Sn6PTe3Se2 (C2/m, No. 12) by r²SCAN+rVV10 => density of electronic states at ε_F 0.31 per eV per atom
MnS (Cmc21), on the lattice of MnSe by PBEsol+DMFT => largest lasting magnetic moment of any d shell in the paramagnetic regime 4.824 Bohr magnetons, largest unscreened (instantaneous) d-shell local moment 4.842 Bohr magnetons